At the r²SCAN level, hexagonal Ge3 Sr1 Ta1 in No. 194 shows a C$_{11}$ of 186 GPa, a C$_{12}$ of 59.2 GPa, a C$_{13}$ of 47.6 GPa, a C$_{33}$ of 170 GPa and a C$_{44}$ of 63.1 GPa.
According to r²SCAN, Zn2Pt3O8 in C2/m (remark: elastically unstable) has a C$_{46}$ of -23.6 GPa.
At the r2SCAN+rVV10 level, Ag2HgSnTe4 in I-42m shows a C$_{11}$ of 53.9 GPa, a C$_{12}$ of 39.1 GPa, a C$_{13}$ of 39.5 GPa, a C$_{33}$ of 54.0 GPa, a C$_{44}$ of 18.2 GPa and a C$_{66}$ of 18.2 GPa.
At the r2SCAN+U level, monoclinic Fe1 La2 Mg1 O6 in No. 12 shows a C$_{11}$ of 284 GPa, a C$_{12}$ of 91.0 GPa, a C$_{13}$ of 95.7 GPa, a C$_{22}$ of 281 GPa, a C$_{23}$ of 94.0 GPa and a C$_{33}$ of 241 GPa.
At the r²SCAN level, K2Dy4Cu4S9 in C2/m shows a C$_{46}$ of 0.2 GPa.
At the r²SCAN level, LaYPd in P21/c shows a C$_{46}$ of -0.2 GPa.
According to r²SCAN, monoclinic Cu1 Np1 O4 in No. 14 has a C$_{46}$ of -28.3 GPa.
According to r²SCAN, orthorhombic La5 Mg6 Sr1 in No. 71 has a C$_{44}$ of 32.9 GPa, a C$_{55}$ of 8.5 GPa and a C$_{66}$ of 33.3 GPa.
At the r²SCAN level, monoclinic O3 Se1 Sr1 in No. 11 shows a C$_{46}$ of 10.3 GPa.
According to r²SCAN, LaY2Ir2PtZn3 in Amm2 has a C$_{11}$ of 149 GPa, a C$_{12}$ of 91.6 GPa, a C$_{13}$ of 101 GPa, a C$_{22}$ of 151 GPa, a C$_{23}$ of 77.3 GPa and a C$_{33}$ of 150 GPa.
At the r2SCAN+rVV10 and r2SCAN level, tetragonal Hg1 Mg1 Se2 in No. 122 shows a C$_{11}$ of 61.6 GPa, a C$_{12}$ of 46.1 GPa, a C$_{13}$ of 46.5 GPa, a C$_{33}$ of 64.4 GPa, a C$_{44}$ of 21.8 GPa and a C$_{66}$ of 21.8 GPa.
According to r2SCAN+rVV10, monoclinic Se3 Sn2 Te1 in No. 6 has a C$_{44}$ of 36.0 GPa, a C$_{55}$ of 8.6 GPa, a C$_{66}$ of 8.5 GPa, a C$_{15}$ of -0.2 GPa, a C$_{25}$ of 0.9 GPa and a C$_{35}$ of -1.7 GPa.